Computed values

| compound | symmetry | expt. | method | remark | heat of formation [eV per atom] |
|---|---|---|---|---|---|
| Ra$_{3}$MnO$_{5}$ | No. 140 | - | r2SCAN+U | - | -2.51 |
| CaPtBi2 | P4/nmm | - | r2SCAN+rVV10 | - | -0.60 |
| Cs3LaSb2O6 | P-3m1 | - | r2SCAN+rVV10 | - | -2.18 |
| BeCu$_{2}$Br$_{4}$ | No. 121 | - | SCAN+rVV10 | - | -0.82 |
| Ba$_{4}$Hg$_{2}$BiAsSb$_{2}$ | No. 6 | - | PET-OMAD-S (machine-learned potential) | - | -0.81 |
| arsenic | No. 64 | As (yellow): formation enthalpy 3.53 kcal/mol (298 K, relative to gray As) | r2SCAN+rVV10 | - | 0.00 |
| Rh$_{5}$NiAl$_{6}$ | No. 65 | - | optB86b-vdW | doubtful: it includes the strain energy of another functional's geometry | -0.98 |
| VRuAs | No. 216 | - | PBEsol | - | -0.35 |
| NaLa$_{2}$OsO$_{6}$ | No. 14 | - | HSE06 | - | -2.49 |
| InSn$_{3}$Sb | No. 166 | - | r2SCAN+rVV10 | - | -0.06 |
| Co$_{6}$NiCu$_{3}$ | No. 156 | - | PBEsol | - | 0.07 |
| AuP$_{2}$ | No. 14 | - | r2SCAN | - | -0.06 |
| Rh3Cu | I4/mmm | - | PET-OMat-S (machine-learned potential) | - | 0.08 |
| Heusler Ni$_{2}$NbGa | - | - | revTPSS | - | -0.39 |
| Ti$_{4}$AgAu | No. 123 | - | r2SCAN | - | -0.20 |
| Ba2LaNpS6 | P21/c | - | r2SCAN+rVV10 | - | -2.15 |
| Pb$_{2}$Pa$_{2}$O$_{7}$ | No. 65 | - | HSE06 | - | -2.78 |
| Ti2WGe2 | P4/mbm | - | r2SCAN | - | -0.51 |
| MoFeIrGe | No. 216 | - | OFR2 | not the ground state | -0.05 |
| VAsO$_{4}$ | No. 198 | - | r2SCAN | - | -1.98 |
| Dy3YN4 | P63/mmc | - | r2SCAN | - | -1.88 |
| zinc tantalate | No. 147 | - | r2SCAN | - | -2.70 |
| BaWAs$_{3}$ | No. 12 | - | HSE06 | doubtful: it includes the strain energy of another functional's geometry | -0.30 |
| CaB$_{2}$C$_{2}$ | No. 140 | - | HSE06 | - | -0.35 |
| SrRhSb$_{2}$ | No. 63 | - | r2SCAN+rVV10 | - | -0.81 |
| TlCuPuSe$_{2}$S | No. 11 | - | r2SCAN+rVV10 | - | -1.05 |
| spinel titanium disulphide | - | TiS2 (hexagonal, P-3m1): formation enthalpy -407.1 kJ/mol (298 K) | rSCAN | - | -1.49 |
| Sr$_{2}$AgAu$_{4}$Sb$_{3}$ | No. 115 | - | PBEsol | - | -0.52 |
| YCo$_{4}$Ga | No. 216 | - | HSE06 | - | -0.28 |
| Fr2CsCuF6 | Fm-3m | - | HSE06 | - | -2.35 |
| Mo$_{2}$Co$_{3}$Ga | No. 194 | - | r2SCAN | - | -0.03 |
| ZrAuGa | No. 194 | - | OFR2 | - | -0.61 |